Task: estimate the r2SCAN result for La2NiGa [Amm2, No. 38].
Answer: cell volume V (Z = 2) 207.2 Å³

Q: What does PET-MAD-S 1.6 (machine-learned potential) give for AlBN2 [P3m1, No. 156]?
A: The unit-cell volume (Z = 1) is 32.83 Å³.

Task: estimate the r2SCAN result for Sc5CoIn4 [P4/mmm, No. 123].
Answer: unit cell volume 210.5 Å³, number of formula units Z 1 and volume per atom 21.05 Å³

Q: What does rVV10 give for Xe (xenon) [P63/mmc, No. 194] (remark: doubtful: two programs disagree under rVV10)?
A: The unit-cell volume is 108.8 Å³ and the number of atoms in the cell is 2.

Task: estimate the PBE+U result for Sr3BiNiO6 [C2/c, No. 15].
Answer: unit cell volume (44 atoms) 693.4 Å³ and volume per atom 15.76 Å³

Task: estimate the r2SCAN result for MgSb2O6 (magnesium antimonate) [P42/mnm, No. 136].
Answer: cell volume V (Z = 2) 201.8 Å³

Q: What does r²SCAN+U+rVV10 give for NaCrPO4 [P21/m, No. 11]?
A: The conventional cell volume is 158.5 Å³ and the number of atoms in the cell is 14.

Task: estimate the r2SCAN result for Na3CaW4N8 [R3m, No. 160].
Answer: unit cell volume (hexagonal axes, Z = 3) 535.7 Å³ and volume per atom 11.16 Å³

Q: What does PBEsol give for delta1-molybdenum mononitride?
A: The volume of the unit cell (Z = 1) is 19.80 Å³.

Q: What does PBEsol give for Ca2SiO4 (C2S) [P21/m, No. 11]?
A: The volume of the conventional unit cell (Z = 2) is 180.9 Å³ and the volume per atom is 12.92 Å³.

Task: estimate the r2SCAN result for Sc2NiB6 [Pbam].
Answer: unit cell volume 329.4 Å³ and number of atoms in the cell 36

Q: What does PBEsol give for Zr4GaN2 [P63/mmc, No. 194]?
A: The conventional cell volume is 222.3 Å³ and the number of atoms in the cell is 14.

Q: What does WC give for SrAlAgSn2 [I-4m2] (remark: doubtful: it relaxed to a cell whose proportions differ from the given one's by over 8%)?
A: The unit cell volume (Z = 2) is 253.9 Å³ and the volume per atom is 25.39 Å³.

Task: estimate the MS2 result for α-sodium antimony disulfide.
Answer: unit cell volume 381.0 Å³ and number of formula units Z 4

Task: estimate the r²SCAN+rVV10 result for InZrSbO6 [P2, No. 3].
Answer: volume of the conventional unit cell (18 atoms) 222.3 Å³ and volume per atom 12.35 Å³

Task: estimate the LDA result for MgBr2 (magnesium bromide) [R-3m, No. 166].
Answer: volume of the conventional unit cell (hexagonal axes, Z = 3) 225.2 Å³ and volume per atom 25.02 Å³